Compound & Symmetry & Case & Method & Result & experimental value \\
\hline
tetragonal Co1 Rh1 Ti2 & No. 123 & - & r2SCAN & average Bader volume of Ti 9.8 Å3; average Bader volume of Co 16.3 Å3; average Bader volume of Rh 20.8 Å3 & - \\
trigonal Hf3 S1 Se5 & No. 156 & - & LDA & reciprocal of the direction-averaged inverse hole effective mass 0.240 m0 & - \\
corundum-type indium oxide & No. 167 & biaxially strained by +0.75% in the (11$\bar{2}$0) plane & r2SCAN & frequency of the lowest Γ-point optical mode (negative values denote imaginary frequencies) 126.0 cm-1; direction-averaged optical dielectric constant 4.497; zero-frequency electronic refractive index (directional average) 2.121 & unstrained In2O3 (Ia-3): refractive index 1.95 (at 1250 nm); unstrained In2O3 (bixbyite, Ia-3): electronic permittivity 4.6 \\
Mn3Ru4Ga & Pmmm & - & r2SCAN & σ$_{abs}$/V for a small spherical nanoparticle in water at λ = 400–700 nm 9.7 μm²/μm³; σ$_{abs}$/V for a small spherical nanoparticle in water at λ = 700–1350 nm 4.1 μm²/μm³ & - \\
tetragonal Mn4 Nb1 Si2 & No. 136 & - & r2SCAN & density 6.53 g/cm3; signed distance to the hull of all other phases (positive above) 146 meV/atom; atomisation energy per atom 4.38 eV/atom; electronic density of states at the Fermi level N(E$_F$) 0.57 per eV per atom & - \\
cubic Ni9 S8 & No. 225 & - & r2SCAN with spin–orbit coupling & magnetization due to electron spin 0.22 T & - \\
MgAg4Ga4 & C2/m & - & r2SCAN & unscreened plasma energy of the conduction electrons 6.72 eV; lowest of the three principal unscreened plasma energies 6.50 eV; lowest-energy plasmon 11.52 eV; plasmonic quality factor −ε$_1$/ε$_2$ at 633 nm 1.3; opaque-surface solar absorptance α$_{sol}$ 21 %; light transmittance τ$_v$ of a 10 nm layer 23 % & - \\
NiAl(110)/HfS$_2$ monolayer & - & - & r2SCAN+rVV10 & work per unit area to rigidly separate the interface 0.614 J/m^2; sheet-to-surface distance 2.368 Å; WF of the contact 4.887 eV; ΔE$_{vac}$ on adding the sheet 0.096 eV & - \\